Computed values

Task: estimate the r2SCAN result for SrAl2H8 in C2/m.
Answer: electrons per atom (filled shells, Al 3p) 1.8, band centre from the valence band top (filled shells, Al 3p) -1.61 eV, electrons per atom (filled shells, H 1s) 1.3 and band centre from the valence band top (filled shells, H 1s) -1.89 eV

Task: estimate the HSE06 result for Ni2CuGa in I4/mmm.
Answer: lowest optical phonon at the zone centre (negative if imaginary) 186.3 cm⁻¹

Task: estimate the r²SCAN+rVV10 result for Ba3Mg2P4 in C2/m.
Answer: elastic constant (C44) 32.9 GPa, elastic constant (C55) 32.0 GPa, elastic constant (C66) 29.8 GPa, elastic constant (C15) 2.2 GPa, elastic constant (C25) -5.3 GPa and elastic constant (C35) 5.0 GPa

Task: estimate the r2SCAN result for CsCl-type HfCo.
Answer: density 12.39 g/cm³, energy above competing phases -169 meV/atom, cohesive energy 5.96 eV/atom and states at Fermi level 0.38 per eV per atom

Task: estimate the r²SCAN+U result for Ba3CoScO6 in R-3c.
Answer: formation energy -2.83 eV per atom

Task: estimate the r2SCAN result for Pu2Ti2O5Se2 in I4/mmm.
Answer: states at the Fermi level 0.069 per eV per atom

Task: estimate the r2SCAN result for UNi2Ge2 in I4/mmm.
Answer: colour CIELAB (L*) 73, colour CIELAB (a*) 3, colour CIELAB (b*) 10 and colour CIELAB (C*) 10

Q: What does r²SCAN+rVV10 give for hexagonal ZrNi3(0001) grown on cubic YMg(111)?
A: The work of separation is 3.29 J/m², the shortest distance across is 2.65 Å and the contact potential is 1.89 eV.

Task: estimate the r²SCAN+rVV10 result for Sr2MgBiSb in Cmc21 (calculated at 600 K).
Answer: frequency below which heat is carried in 100 nm grains (50%) 36 cm-1 and frequency below which heat is carried in 100 nm grains (90%) 88 cm-1

Task: estimate the r²SCAN+U result for Co7O2(AsO6)(AsO4) in Imma (calculated at 600 K).
Answer: cubic forces at classical thermal displacements percent of harmonic 22, four phonon percent of heat carrying phonons scattering 8 and tunnelling percent of conductivity 19

Task: estimate the r2SCAN result for diffusion of interstitial N in ZnTe (neutral charge state, unpaired electrons: 1) (remark: The search reached its limit of time before it had tried every likely hop, so a lower path is likelier than usual).
Answer: migration barrier (in all three dimensions) 0.80 eV

Task: estimate the r2SCAN result for hexagonal BaTiO3.
Answer: electronic permittivity by r2SCAN 5.45
When BaTiO3 (P4mm) is measured, the electronic permittivity is 5.76 (approximate, square of visible refractive index 2.4).